[DFT (r2SCAN)] AlRu4Hf5 (P4/mmm, no. 123): volume of the unit cell (10 atoms) = 171.8 Å³
[PET-OMAD-S (machine-learned potential)] zircon-type lutetium orthovanadate: unit cell volume (24 atoms) = 309.2 Å³, volume per atom = 12.88 Å³
[r²SCAN+rVV10] YGa (R-3m): volume of the unit cell (hexagonal axes) = 301.9 Å³, number of formula units Z = 6
[hybrid DFT (HSE06)] Hg2SnGeAs2P2 (C2): cell volume (16 atoms) = 403.6 Å³, volume per atom = 25.23 Å³
[DFT (r2SCAN)] MnCa5S6 (C2/m, no. 12): cell volume V = 531.4 Å³, number of formula units Z = 2
[PET-OMat-S (machine-learned potential)] Mo2Ti4BN (P-3m1, no. 164): volume of the conventional unit cell (Z = 1) = 109.2 Å³
[r²SCAN+rVV10] PtHfS3Te (P3m1, no. 156): unit-cell volume = 137.5 Å³, number of atoms in the cell = 6
[DFT (r2SCAN)] CuNbS2 (P63mc): unit-cell volume = 130.9 Å³, number of atoms in the cell = 8
[GFN1-xTB (tight binding)] Pb5Se5S (C2/m, no. 12): unit-cell volume = 577.0 Å³, number of formula units Z = 2
[MACE-MPA-0+D3(BJ) (machine-learned potential)] sodium bismuth titanate (NaBiTi2O6) (P4mm, no. 99) (remark: doubtful: it relaxed to a cell whose proportions differ from the given one's by over 8%): cell volume = 124.2 Å³, number of atoms in the cell = 10
[r²SCAN+rVV10] LiBa2ScSi2 (P-4m2): cell volume V = 166.9 Å³, number of atoms in the cell = 6, volume per atom = 27.81 Å³
[revPBE] In2SbP (P-4m2, no. 115): unit-cell volume = 127.9 Å³, number of formula units Z = 1, volume per atom = 31.98 Å³